DFT results

Within r²SCAN+D4, monoclinic CaV2O6 [C2/m] is found to have a unit cell volume of 258.7 Å³ and a number of atoms in the cell of 18.